Computed values

InSc [P4/mmm]; PBEsol; unit cell volume: 43.20 Å³; number of formula units Z: 1
Ti$_{3}$Ir$_{2}$NiZnAl$_{2}$ [Amm2]; r2SCAN+SOC; unit cell volume: 262.0 Å³; number of formula units Z: 2
CaY$_{2}$Ga$_{2}$ [P4/mbm]; r2SCAN; unit cell volume: 258.1 Å³; number of formula units Z: 2; volume per atom: 25.81 Å³
MgCd$_{3}$S$_{2}$Se$_{2}$ [P3m1]; PET-OMAD-S (machine-learned potential); unit cell volume: 207.3 Å³; number of atoms in the cell: 8
TiVRhPt [Pmmm]; PBEsol; unit cell volume: 56.25 Å³; number of formula units Z: 1; volume per atom: 14.06 Å³
HgZnTe2 [I-42d]; PET-MAD-S 1.6+D3(BJ) (machine-learned potential); unit cell volume (16 atoms): 498.4 Å³
Tl2Ga3P3S3 [Pm]; PBEsol+D3; unit cell volume: 251.3 Å³; number of formula units Z: 1; volume per atom: 22.85 Å³
K$_{2}$Pd$_{3}$PtSe$_{6}$ [R$\bar{3}$m]; r2SCAN+rVV10; unit cell volume (hexagonal axes, 36 atoms): 889.9 Å³
CrP2O7 [P21]; r2SCAN; unit cell volume (Z = 2): 246.8 Å³
HfNi3Si3Ge [Pm]; PBE; unit cell volume: 110.8 Å³; number of atoms in the cell: 8
SrSnO3 [Imma]; PET-OMAD-S+D3(BJ) (machine-learned potential); unit cell volume (Z = 4): 259.6 Å³
B1 TlCl; PBEsol; unit cell volume: 253.6 Å³; number of formula units Z: 4